Computed values

- trigonal CaTiTeO₆ [P312]: r2SCAN meta-GGA (remark: signs depend on the cell's orientation) d22 coefficient for second-harmonic generation 3.35 pm/V
- La2ZnTi2O8 [P-4m2]: r2SCAN meta-GGA (remark: signs depend on the cell's orientation) d31 coefficient for second-harmonic generation 0.71 pm/V
- cubic BaSrInNbO₆ [F4̄3m]: r2SCAN meta-GGA (remark: signs depend on the cell's orientation) d14 coefficient for second-harmonic generation -0.33 pm/V
- hexagonal KZnAs [P6̄m2]: r2SCAN meta-GGA (remark: signs depend on the cell's orientation) d22 coefficient for second-harmonic generation 108 pm/V